Computed values

formula	symmetry	theory	ρ$_{calc}$ [g/cc]	mean nearest-neighbour distance [Å]	a-axis lattice constant [Å]	c [Å]	average distance from the Sb site to its 4 nearest neighbors [Å]
CuAu-ordered InGaSb2	P-4m2	DFT (PBEsol)	5.631	2.707	4.464	6.335	2.738